DFT (r2SCAN) gives Ba2 Ge3 in Cmcm, #63 a ħω_p of 3.16 eV, an RMS Fermi velocity of 4.44 ×10⁵ m/s, a ρ0 × λ of 24.2 ×10⁻¹⁶ Ω m², a minimum unscreened plasma frequency of 1.23 eV, a maximum plasma energy ħω_p of 4.76 eV and a ρ × λ (best axis) of 11.1 ×10⁻¹⁶ Ω m².
DFT (r2SCAN) predicts that In3 Rh4 Zn1 in P4/mmm, #123 has a ħω_p of 4.45 eV, an RMS Fermi velocity of 7.69 ×10⁵ m/s, a ρ0 × λ of 21.4 ×10⁻¹⁶ Ω m², a minimum unscreened plasma frequency of 4.05 eV, a maximum plasma energy ħω_p of 4.63 eV and a ρ × λ (best axis) of 19.9 ×10⁻¹⁶ Ω m².